We ran r²SCAN on ZrIr2Si2 (space group P4/nmm) and found that its net moment is 0.00 μB/atom.

We ran r²SCAN on Ce₂UNpN₆ (space group P2₁/c) and found that its net moment is 0.30 μB/atom.

When La₃CeO₆ (space group R3̄) is calculated with r2SCAN+U, the net moment is 0.10 μB/atom.

We ran r²SCAN on Y2MnGaC (space group P4/mmm) and found that its net moment is 0.00 μB/atom.